Calculated properties

Formula	Space group	Theory	Result
Na₂O	P6₃/mmc, #194	DFT (PBEsol)	unit-cell volume 133.4 Å³; number of atoms in the cell 6
B₇O₁₂Sb	P1, #1	DFT (r2SCAN)	conventional cell volume (20 atoms) 236.0 Å³
BaCu2Se2	P-3m1	DFT (r2SCAN)	unit cell volume 113.5 Å³; number of formula units Z 1
AlGaMn	Amm2, #38	MACE-MPA-0 (machine-learned potential)	volume of the conventional unit cell 197.1 Å³; number of formula units Z 4; volume per atom 16.43 Å³